formula & symmetry & case & functional & remark & result \\
\hline
B2 C2 Mg1 & Cmce, No. 64 & V$_{B}$ center, at (0, 0.09, 0.22), Wyckoff 8f & r2SCAN with HSE06 band edges & further charges may be stable & (-2/-1) charge transition level above the VBM 1.68 eV; (-2/-1) charge transition level below the CBM 0.21 eV; (-3/-2) charge transition level above the VBM 1.88 eV; (-3/-2) charge transition level below the CBM 0.01 eV \\
Cs1 S2 Tm1 & R$\bar{3}$m, No. 166 & F$_{S}$ center & r2SCAN+rVV10 with HSE06 band edges & 4f levels left out & (0/+1) charge transition level above the VBM 2.95 eV; (0/+1) charge transition level below the CBM 0.05 eV \\
Al1 F6 Li3 & Pna2$_1$, No. 33 & H$_{i}$ center & HSE06 & - & (-1/+1) charge transition level above the VBM 6.78 eV; (-1/+1) charge transition level below the CBM 3.92 eV \\
monoclinic HfO$_2$ & P2$_1$/c, No. 14 & N$_{i}$-Ta$_{Hf}$ complex & PBE0 & Ta_Hf–N_i can rearrange into a lower defect & (+3/+4) charge transition level above the VBM 1.52 eV; (+2/+3) charge transition level above the VBM 2.18 eV; (0/+2) charge transition level above the VBM 2.57 eV; (-4/-3) charge transition level above the VBM 6.06 eV \\
Co1 P2 & P2$_1$/c, No. 14 & Si$_{P}$ center, 4e site (0.34, 0.63, 0.13) & r2SCAN with HSE06 band edges & - & (-1/0) charge transition level above the VBM 0.01 eV; (-1/0) charge transition level below the CBM 0.76 eV \\
Al1 Ga3 O6 & R$\bar{3}$, No. 148 & Si$_{Ga}$ center, on the 6c site with fractional coordinates (0, 0, 0.07) & r2SCAN with HSE06 band edges & - & (0/+1) charge transition level above the VBM 5.25 eV; (0/+1) charge transition level below the CBM 0.02 eV \\
Hf1 S3 Sn1 & Pnma, No. 62 & Sn$_{S}$ center, on the 4c site with fractional coordinates (0.17, 0.25, 0.49) & DD-RSH-CAM & further charges may be stable & (+3/+4) charge transition level above the VBM 0.73 eV; (+3/+4) charge transition level below the CBM 1.10 eV; (+2/+3) charge transition level above the VBM 0.77 eV; (+2/+3) charge transition level below the CBM 1.05 eV; (+1/+2) charge transition level above the VBM 1.05 eV; (+1/+2) charge transition level below the CBM 0.78 eV \\
Sr4BiI5 & C2/m & Bi on I's site, site 2c at 0 0 0.5 & HSE06 & - & (0/+1) charge transition level above the VBM 0.17 eV; (0/+1) charge transition level below the CBM 1.81 eV; (-1/0) charge transition level above the VBM 0.56 eV; (-1/0) charge transition level below the CBM 1.43 eV; (-2/-1) charge transition level above the VBM 1.68 eV; (-2/-1) charge transition level below the CBM 0.31 eV \\
In4 O12 Sn3 & P1, No. 1 & V$_{Sn}$ center, 1a position with (x, y, z) = (0.26, 0.08, 0.54) & r2SCAN with HSE06 band edges & further charges may be stable & (+3/+4) charge transition level above the VBM 0.74 eV; (+3/+4) charge transition level below the CBM 2.00 eV; (+1/+3) charge transition level above the VBM 0.84 eV; (+1/+3) charge transition level below the CBM 1.91 eV; (0/+1) charge transition level above the VBM 1.65 eV; (0/+1) charge transition level below the CBM 1.10 eV \\
O3 Sc1 Y1 & Pnma, No. 62 & H$_{i}$ center & r2SCAN with HSE06 band edges & further charges may be stable & (-1/+1) charge transition level above the VBM 4.03 eV; (-1/+1) charge transition level below the CBM 2.30 eV \\
Cu2 P7 & C2/m, No. 12 & V$_{Cu}$ center, on the 4i (0.38, 0, 0.21) site & HSE06 & - & (-1/0) charge transition level above the VBM 0.04 eV; (-1/0) charge transition level below the CBM 1.24 eV \\
Ag2 Cd1 Ge1 Se3 Te1 & Cm, No. 8 & V$_{Ge}$ center & r2SCAN+rVV10 with HSE06 band edges & further charges may be stable & (+1/+2) charge transition level above the VBM 0.28 eV; (+1/+2) charge transition level below the CBM 0.41 eV \\